Computed values

| formula | symmetry | method | remark | result |
|---|---|---|---|---|
| CsK2I3 | P-3m1 | vdW-DF | - | unit cell volume 305.6 Å³; number of atoms in the cell 6 |
| CuAu-ordered CuGaSe<sub>2</sub> | - | hybrid DFT (HSE06) | - | cell volume V (Z = 1) 88.46 Å³; volume per atom 22.12 Å³ |
| rhombohedral In<sub>3</sub>GaO<sub>6</sub> | R3 | PET-MAD-S 1.6+D3(BJ) (machine-learned potential) | - | unit cell volume (hexagonal axes, 30 atoms) 353.6 Å³; volume per atom 11.79 Å³ |
| rock-salt AgBr | Fm-3m | DFT (r2SCAN) | - | volume of the conventional unit cell (Z = 4) 193.4 Å³; volume per atom 24.17 Å³ |
| monoclinic Li<sub>3</sub>MgRh<sub>4</sub>Zn<sub>4</sub> | Cm | DFT (r2SCAN) | - | unit cell volume (24 atoms) 322.1 Å³; volume per atom 13.42 Å³ |
| monoclinic NaLiI<sub>3</sub> | C2/m | r2SCAN+rVV10 | - | cell volume 666.0 Å³; number of formula units Z 4 |
| tetragonal Sr<sub>2</sub>Ag<sub>2</sub>SeSF<sub>2</sub> | P4mm | DFT (r2SCAN) | - | cell volume V 156.1 Å³; number of formula units Z 1 |
| tetragonal Mg<sub>2</sub>Hg<sub>3</sub>Te<sub>5</sub> | I-4m2 | SevenNet-l3i5 (machine-learned potential) | - | unit-cell volume 723.3 Å³; number of atoms in the cell 20 |
| tetragonal RbBa<sub>2</sub>Ta<sub>3</sub>O<sub>10</sub> | P4/mmm | r2SCAN+rVV10 | - | conventional cell volume (16 atoms) 242.6 Å³; volume per atom 15.16 Å³ |
| trigonal Al<sub>3</sub>As<sub>2</sub>P | P3m1 | DFT (r2SCAN) | - | unit-cell volume (Z = 1) 132.2 Å³; volume per atom 22.04 Å³ |
| rhombohedral KAgTa<sub>2</sub>O<sub>6</sub> | R32 | DFT (r2SCAN) | - | unit cell volume (hexagonal axes, 30 atoms) 375.3 Å³ |
| CsTiOF3 | P31m | DFT (r2SCAN) | - | conventional cell volume (18 atoms) 311.9 Å³ |
| monoclinic TaW<sub>2</sub> | P2<sub>1</sub>/m | N12 | - | cell volume (6 atoms) 97.72 Å³ |
| monoclinic Y<sub>2</sub>Zr<sub>4</sub>O<sub>11</sub> | Cm | DFT-PBE | - | unit cell volume (Z = 2) 421.9 Å³ |
| layered LiNiO2 | R-3m | DFT-PBEsol | - | cell volume (hexagonal axes, Z = 3) 99.33 Å³; volume per atom 8.278 Å³ |
| trigonal Ag<sub>3</sub>Bi<sub>2</sub>SbSe<sub>6</sub> | P-3m1 | DFT (r2SCAN) | - | unit cell volume (12 atoms) 293.4 Å³ |
| orthorhombic LaAg<sub>2</sub>ZnIn | Cmcm | PET-OMAD-S (machine-learned potential) | doubtful: it relaxed to a cell whose proportions differ from the given one's by over 8% | unit cell volume 442.6 Å³; number of atoms in the cell 20; volume per atom 22.13 Å³ |
| tetragonal Hf<sub>3</sub>ZrIr<sub>4</sub>Sb<sub>4</sub> | P-42m | DFT-PBEsol | - | volume of the unit cell 253.4 Å³; number of formula units Z 1 |
| SrAu5Cd | I-4m2 | DFT (r2SCAN) | - | unit cell volume 288.8 Å³; number of formula units Z 2 |
| rhombohedral CdSnSSe | R3m | DFT-PBE | - | cell volume V (hexagonal axes, Z = 3) 291.6 Å³ |
| orthorhombic La<sub>2</sub>YMg | Imm2 | DFT (r2SCAN) | - | cell volume 267.4 Å³; number of formula units Z 2; volume per atom 33.42 Å³ |
| tetragonal In<sub>2</sub>GaAs<sub>3</sub> | I-4m2 | rSCAN | - | volume of the conventional unit cell (12 atoms) 317.9 Å³ |
| BAl3As4 | Amm2 | PET-OMat-S+D3(BJ) (machine-learned potential) | - | volume of the unit cell 326.8 Å³; number of formula units Z 2 |
| orthorhombic CdSnSe | Cmme | DFT-PBEsol | - | cell volume V 300.7 Å³; number of formula units Z 4; volume per atom 25.06 Å³ |
| monoclinic In<sub>2</sub>S | C2/m | DFT-PBEsol | - | cell volume V 298.7 Å³; number of formula units Z 4; volume per atom 24.89 Å³ |
| triclinic NaSr<sub>2</sub>InI<sub>2</sub>Br<sub>4</sub> | P1 | r2SCAN+D3(BJ) | - | cell volume V (10 atoms) 385.0 Å³ |
| cubic La<sub>3</sub>Se<sub>4</sub> | I-43d | DFT (r2SCAN) | - | unit cell volume (Z = 4) 754.6 Å³; volume per atom 26.95 Å³ |
| ZrPd5 | Cmmm | DFT (r2SCAN) | - | unit cell volume 188.3 Å³; number of atoms in the cell 12 |
| monoclinic Li<sub>2</sub>Ga<sub>2</sub>Se<sub>3</sub>S | Cm | SevenNet-l3i5 (machine-learned potential) | - | unit cell volume (16 atoms) 370.9 Å³ |
| orthorhombic TiTa<sub>3</sub>Si<sub>2</sub> | Fmm2 | hybrid DFT (HSE06) | - | volume of the unit cell (24 atoms) 379.1 Å³ |
| monoclinic SiO<sub>2</sub> | C2/c | DFT-PBE | - | unit cell volume 374.0 Å³; number of atoms in the cell 24 |
| orthorhombic V<sub>2</sub>W<sub>5</sub>N<sub>7</sub> | Amm2 | DFT-PBE | - | cell volume (Z = 2) 276.9 Å³ |